When Ru₂CuAl₃ (Cmmm, no. 65) is calculated with DFT-r2SCAN, the magnetic moment is 0.00 μB per formula unit.

When RbNiGe₃O₈ (C2, no. 5) is calculated with DFT-r2SCAN, the magnetic moment is 0.00 μB per formula unit.

We ran DFT-r2SCAN on TiNb₃N₄ (Pm3̄m, no. 221) and found that its magnetic moment is 0.00 μB per formula unit.

When Y₂ZnC (P6₃/mmc, no. 194) is calculated with DFT-r2SCAN, the magnetic moment is 0.00 μB per formula unit.